DFT results

- rhombohedral CaLa2MnO6 [R-3, rhombohedral]: r2SCAN+U average QTAIM charge of Ca 1.52 e, average QTAIM charge of La 2.13 e, average QTAIM charge of Mn 2.01 e, average QTAIM charge of O -1.30 e